DFT results

Cu3SbTe3Se in Cm
functional: PBEsol
unit cell volume (Z = 2): 414.2 Å³

Hf2Pb in I4/mcm
functional: OFR2
unit cell volume: 269.4 Å³
number of atoms in the cell: 12

Pb3CdBi in P21/m
functional: SevenNet-l3i5 (machine-learned potential)
remark: doubtful: it relaxed to a cell whose proportions differ from the given one's by over 8%
unit cell volume: 310.2 Å³
number of atoms in the cell: 10

ZrTi5Sn2 in I4/mmm
functional: HSE06
cell volume: 297.3 Å³
number of atoms in the cell: 16

WMo2 in Fmmm
functional: LDA
volume of the unit cell: 183.3 Å³
number of formula units Z: 4

tetragonal sodium thiophosphate
functional: HSEsol
cell volume V: 333.3 Å³
number of formula units Z: 2

Hf2TcSi2 in P4/mbm
functional: r2SCAN
cell volume V: 163.0 Å³
number of atoms in the cell: 10
volume per atom: 16.30 Å³

Pt3Cu in Cmmm
functional: PET-OMAD-S (machine-learned potential)
unit-cell volume: 113.5 Å³
number of atoms in the cell: 8
volume per atom: 14.19 Å³